Calculated properties

## Ba4P2O in I4mm, no. 107
r2SCAN+rVV10 results
distance to the convex hull: 9 meV per atom
cohesion energy: 4.41 eV per atom
D_calc: 4.76 g/cm^3